Simulation summary

compound, space group, case, functional, result
GdOF, #166, "(01-12) face, OF termination above Gd, from the bulk band edges", HSE06, surface electron affinity 0.94 eV
tetragonal Si3Ge (110) [diamond structure (100)] grown on orthorhombic SrBi2Ta2O9 (100), -, -, r²SCAN+rVV10 with HSE06 band edges, valence offset (film less substrate) 2.91 eV; conduction offset (film less substrate) 0.00 eV